DFT results

SrEuSn2O6 (Cmmm) by r2SCAN → unit cell volume (20 atoms) 267.4 Å³
ordered ZnS₀.₂₅Se₀.₅Te₀.₂₅ (I4̄, no. 82) by PET-OMat-S (machine-learned potential) → unit cell volume (16 atoms) 385.8 Å³
BaLu₂O₄ (Cmcm, no. 63) by r2SCAN → unit cell volume 419.9 Å³, number of formula units Z 4, volume per atom 15.00 Å³
GaTeSiAs (P3m1) by r2SCAN+D3(BJ) → unit cell volume 104.8 Å³, number of formula units Z 1, volume per atom 26.19 Å³
InGaS₂ (P6̄m2, no. 187) by LDA → unit cell volume 180.2 Å³, number of formula units Z 2
chalcopyrite magnesium silicon diphosphide (I4̄2d, no. 122) by r2SCAN → unit cell volume (16 atoms) 332.4 Å³, volume per atom 20.78 Å³
epsilon-iron monosilicide by PET-MAD-S 1.6 (machine-learned potential) → unit cell volume (8 atoms) 85.68 Å³
Sr₂ZrSnO₆ (P4/mbm, no. 127) by SevenNet-0 (machine-learned potential) → unit cell volume 281.6 Å³, number of formula units Z 2, volume per atom 14.08 Å³
CsCuSnS3 (P21/m) by r2SCAN+rVV10 → unit cell volume (Z = 2) 333.0 Å³
In₆Te₇ (P2₁/m, no. 11) by r2SCAN+rVV10 → unit cell volume 811.5 Å³, number of atoms in the cell 26, volume per atom 31.21 Å³
Cu₂Mn₂AsSb (P2₁/m, no. 11) by PBE → unit cell volume 192.2 Å³, number of formula units Z 2
Ir₃Pd₃Pt₄H₂ (R3̄m, no. 166) by r2SCAN → unit cell volume (hexagonal axes) 457.9 Å³, number of formula units Z 3